rhombohedral Sn2AsPS6 [R3] / HSE06 (remark: doubtful: it includes the strain energy of another functional's geometry) / energy of mixing from SnPS3 and SnAsS3 in the R-3 structure: 0.601 meV/atom